Computed values

DFT (r2SCAN) run on B8 BeSe finished: unit cell volume (4 atoms) = 59.36 Å³
hybrid DFT (HSE06) run on NbCoNiSi2 (F222) (remark: doubtful) finished: unit cell volume = 257.8 Å³, number of atoms in the cell = 20
r²SCAN+rVV10 run on AgTi2NbS6 (R-3) finished: unit cell volume (hexagonal axes) = 578.4 Å³, number of formula units Z = 3, volume per atom = 19.28 Å³
DFT (r2SCAN) run on YIn2Ga2P5 (Immm) finished: unit cell volume = 395.0 Å³, number of atoms in the cell = 20
DFT (r2SCAN) run on Cu2In4BiSbTe4 (C222) finished: unit cell volume (24 atoms) = 780.1 Å³
PET-MAD-S 1.6 (machine-learned potential) run on PtPdSi2 (Pmn21) finished: unit cell volume = 119.3 Å³, number of atoms in the cell = 8
PBE+D3(BJ) run on MgCdZn2O4 (Pm) finished: unit cell volume = 105.2 Å³, number of atoms in the cell = 8
rSCAN run on Co (Fm-3m) finished: unit cell volume (4 atoms) = 43.11 Å³
DFT-PBEsol run on Mg3CdO4 (Pmm2) finished: unit cell volume = 98.15 Å³, number of formula units Z = 1, volume per atom = 12.27 Å³
DFT (r2SCAN) run on NaS (R3m) finished: unit cell volume (hexagonal axes, 12 atoms) = 267.3 Å³
r²SCAN+D3(BJ)-ATM run on Al4SbP3 (P2_1) finished: unit cell volume = 327.6 Å³, number of formula units Z = 2
DFT-PBEsol run on Pb2HfTiO6 (Imm2) finished: unit cell volume (20 atoms) = 280.4 Å³
TM run on BaBiO3 (Pm-3m) finished: unit cell volume (5 atoms) = 83.88 Å³, volume per atom = 16.78 Å³
DFT-PBE run on Cu3In (Pm-3m) finished: unit cell volume = 57.78 Å³, number of atoms in the cell = 4, volume per atom = 14.45 Å³
MACE-MPA-0 (machine-learned potential) run on La3CuSnSe7 (P63) finished: unit cell volume (24 atoms) = 644.1 Å³
PET-OMat-S (machine-learned potential) run on Nb2TaMo6 (C2/m) finished: unit cell volume (18 atoms) = 297.4 Å³
DFT-PBE run on Mo3CrN4 (P-3m1) (remark: doubtful) finished: unit cell volume = 77.18 Å³, number of formula units Z = 1
r²SCAN+rVV10 run on C16H19ClO2S (P-1) finished: unit cell volume (78 atoms) = 722.3 Å³
PET-OMat-S (machine-learned potential) run on CsCl-type AgZn finished: unit cell volume = 32.29 Å³, number of atoms in the cell = 2, volume per atom = 16.14 Å³
DFT (r2SCAN) run on PbS (P6_3mc) finished: unit cell volume = 111.1 Å³, number of formula units Z = 2
MS-PBEl run on ZrTiNi2Ge2 (P-4m2) finished: unit cell volume = 94.54 Å³, number of atoms in the cell = 6, volume per atom = 15.76 Å³
r²SCAN+rVV10 run on LiZn4Ga (P2_1/m) finished: unit cell volume (12 atoms) = 169.6 Å³
DFT (r2SCAN) run on AlTi3N2 MAX phase finished: unit cell volume = 142.2 Å³, number of formula units Z = 2, volume per atom = 11.85 Å³
DFT-PBEsol run on K4H2ClBr (P2/m) finished: unit cell volume = 221.6 Å³, number of formula units Z = 1
DFT-PBEsol run on NaZnAsO4 (I-4) finished: unit cell volume = 210.3 Å³, number of formula units Z = 2
hybrid DFT (HSE06) run on ZrV4W (F-43m) finished: unit cell volume = 359.0 Å³, number of atoms in the cell = 24
r²SCAN+rVV10 run on YRhO3 (Pnma) finished: unit cell volume = 226.0 Å³, number of formula units Z = 4
DFT (r2SCAN) run on Sr2MnSbO6 (I4/m) finished: unit cell volume = 249.0 Å³, number of formula units Z = 2
hybrid DFT (HSE06) run on TiPtCoCu (P2_1/m) finished: unit cell volume (Z = 2) = 105.2 Å³, volume per atom = 13.15 Å³
DFT-PBEsol run on InAl3BN5 (Cm) finished: unit cell volume = 205.3 Å³, number of formula units Z = 2, volume per atom = 10.27 Å³
PET-MAD-S 1.6 (machine-learned potential) run on Cd3ZnS2Se2 (Pm) finished: unit cell volume = 203.7 Å³, number of atoms in the cell = 8
PET-OMat-S (machine-learned potential) run on ZrNiSi3 (Cmmm) finished: unit cell volume = 302.0 Å³, number of atoms in the cell = 20